formula & space group & case & functional & remark & result \\
\hline
ferrous oxide (FeO) & P42/mmc, no. 131 & - & r2SCAN+U & - & maximum altermagnetic spin splitting 1.96 eV; average AM spin splitting 0.614 eV; energy of the lowest non-altermagnetic order relative to the lowest altermagnetic order 3.3 meV per magnetic atom \\
iron orthogermanate (Fe2GeO4) & I41/a, no. 88 & for T = 300 K & r2SCAN+U & - & frequency ω at which the normalized cumulative κL of 100 nm grains reaches 50% 113 cm^-1; frequency ω at which the normalized cumulative κL of 100 nm grains reaches 90% 238 cm^-1 \\
Pb4Cr & Im-3m, no. 229 & - & AM05 & not the ground state & lowest zone-center optical phonon frequency (negative if imaginary) -33.98 cm^-1 \\
TiZnY2O6 & P21/c, no. 14 & - & r²SCAN & - & bulk modulus divided by modulus of rigidity 2.32; compressional wave velocity 7.18 km s⁻¹; sound velocity vT (shear mode) 3.76 km s⁻¹; Debye sound velocity vD 4.20 km s⁻¹; Debye temperature (ΘD) 556 K; amorphous limit of the lattice thermal conductivity 1.6 W/(m K) \\
TaBi2NaO6 & R3, no. 146 & Mo-for-Ta substitution (MoTa), substituted fraction x = 1/4 & PBEsol & doubtful: differences from other cells or methods may come from unequal k-meshes, smearings or other settings & maximum local spin moment 0.471 Bohr magnetons \\
AuBa2As & Fm-3m, no. 225 & electron carriers & r2SCAN + SOC & The undoped crystal's own electrons and holes change the coefficient by 10 μV/K or more up to 10¹⁹ per cm³ at 900 K, and the second set's often at heavier doping and lower temperature too. Those values hang on the gap, and on giving electrons and holes the same relaxation time. r2SCAN usually makes a gap too narrow. HSE06 gives these bands a gap of 0.86 eV & maximum S²σ/τ at 300 K 17 ×10¹⁰ W/(m K² s); maximum S²σ/τ at 600 K 46 ×10¹⁰ W/(m K² s); maximum S²σ/τ at 900 K 75 ×10¹⁰ W/(m K² s) \\
InAgSbSe4 & Imma, no. 74 & - & r2SCAN+rVV10 & - & maximum ρλ over the transport axes 44.1 ×10⁻¹⁶ Ω m² \\
AgAlS2(101)/monoclinic Ga2O3(100) heterointerface & - & - & r2SCAN+rVV10 with HSE06 band edges & - & band offset VBM(AgAlS2) − VBM(Ga2O3) 2.30 eV; band offset CBM(AgAlS2) − CBM(Ga2O3) 1.32 eV \\